Formula & Space group & Method & Result \\
\hline
Ga4 S7 Sn1 & Pc & PBEsol & unit cell volume (24 atoms) 545.2 Å³ \\
O7 Si2 Sr2 Zn1 & P$\bar{4}$2$_{1}$m & r2SCAN & volume of the conventional unit cell 331.0 Å³; number of atoms in the cell 24 \\
Ti & P6/mmm & PBEsol & cell volume V 49.86 Å³; number of atoms in the cell 3; volume per atom 16.62 Å³ \\
RbScGeTe3 & P21/m & r²SCAN+rVV10 & unit cell volume 407.6 Å³; number of formula units Z 2 \\
Cd2 Mg3 Se6 Zn1 & P$\bar{4}$m2 & HSE06 & conventional cell volume (Z = 1) 319.2 Å³ \\
As4 Ni3 O14 & P$\bar{1}$ & PBE+U & volume of the conventional unit cell (Z = 1) 263.6 Å³ \\
La1 O3 Sc1 & P2$_{1}$/m & r2SCAN & volume of the conventional unit cell (10 atoms) 159.1 Å³ \\
TiAu6 & P4/n & r2SCAN & cell volume 1200 Å³; number of formula units Z 10 \\
Cd2 Y1 & I4/mmm & r2SCAN & volume of the conventional unit cell 574.6 Å³; number of formula units Z 8; volume per atom 23.94 Å³ \\
BiSnO2Br & Fmm2 & PBEsol & cell volume V 1142 Å³; number of atoms in the cell 60 \\
Sn2Ag3AuIn2Bi2 & P3m1 & r2SCAN & unit cell volume (Z = 1) 286.9 Å³ \\
Bi1 Ge1 Te3 & P$\bar{3}$1m & HSE06 & cell volume (Z = 2) 365.2 Å³ \\
CaYPt2 & P4/mmm & r²SCAN+SOC & unit cell volume (Z = 1) 84.41 Å³; volume per atom 21.10 Å³ \\
Al1 Ba1 F5 & C2/c & r2SCAN & unit cell volume (28 atoms) 392.0 Å³ \\
AlB2-type LuB$_{2}$ & - & PBEsol & cell volume V 32.65 Å³; number of formula units Z 1; volume per atom 10.88 Å³ \\
N2 Pt1 & Pa$\bar{3}$ & PBEsol & unit-cell volume (Z = 4) 110.5 Å³ \\